DFT results

tetragonal CdBaOTe in No. 129 | r²SCAN | volume 28.3 Å³ per atom
orthorhombic Hf-Zr-Co-Zn compound HfZrCo2Zn in No. 44 | HSE | volume 15.4 Å³ per atom